{"compound": "Au5Bi", "space_group": "R32, #155", "method": "PBE", "cell volume V (hexagonal axes, 18 atoms) [Å³]": 361.3}
{"compound": "TaI2Br2", "space_group": "Immm, #71", "method": "r2SCAN+rVV10", "cell volume (Z = 4) [Å³]": 651.4}
{"compound": "iron diantimonide (FeSb2)", "space_group": "Pnnm, #58", "method": "PBE", "unit cell volume (6 atoms) [Å³]": 123.9}
{"compound": "C16H24CoKO10", "space_group": "R3", "method": "r2SCAN+rVV10", "cell volume (hexagonal axes) [Å³]": 1560, "number of atoms in the cell": 156}
{"compound": "chalcopyrite AgGaS2", "space_group": "I-42d", "method": "PET-OMat-S+D3(BJ) (machine-learned potential)", "unit cell volume (Z = 4) [Å³]": 339.8, "volume per atom [Å³]": 21.24}
{"compound": "Tl3Np3TiS8", "space_group": "R-3m, #166", "method": "r2SCAN+rVV10", "unit cell volume (hexagonal axes) [Å³]": 1214, "number of formula units Z": 3}
{"compound": "Be3ZnO4", "space_group": "I-42m, #121", "method": "PBEsol", "conventional cell volume (16 atoms) [Å³]": 126.7}
{"compound": "pyrite-type GeN2", "space_group": "Pa-3", "method": "vdW-DF-cx", "unit cell volume [Å³]": 103.5, "number of formula units Z": 4}